{"compound": "wurtzite BeSe", "space_group": "P63mc", "method": "rev-vdW-DF2", "total energy per atom referenced to the zinc-blende (B3) structure [meV/atom]": 7.32}